Simulation summary

When hexagonal trilithium phosphide is calculated with revPBE+D3(BJ), the volume of the conventional unit cell (Z = 2) is 103.7 Å³. When cubic U₄Tc₇Ge₆ (Im3̄m) is calculated with r²SCAN, the volume of the conventional unit cell (Z = 2) is 576.0 Å³. We ran PET-OMat-S (machine-learned potential) on orthorhombic Hf₂Ti₇ (Amm2) and found that its volume of the conventional unit cell is 329.9 Å³ and its number of atoms in the cell is 18. When monoclinic GeSb₆Te (Pm) is calculated with r2SCAN+rVV10, the volume of the conventional unit cell is 238.4 Å³, the number of atoms in the cell is 8 and the volume per atom is 29.80 Å³. When tetragonal MnFe₂P (I4̄) is calculated with r²SCAN, the volume of the conventional unit cell (32 atoms) is 377.0 Å³ and the volume per atom is 11.78 Å³. When rhombohedral HfAu₃ (R3̄m) is calculated with PBEsol, the volume of the conventional unit cell (hexagonal axes, 12 atoms) is 216.5 Å³. When orthorhombic lithium nitridoferrate(II) (Immm) is calculated with MACE-MPA-0 (machine-learned potential), the volume of the conventional unit cell (14 atoms) is 173.6 Å³. We ran r2SCAN+SOC on tetragonal Pt₂CoAl₃ (P4/mmm) and found that its volume of the conventional unit cell (Z = 1) is 79.92 Å³.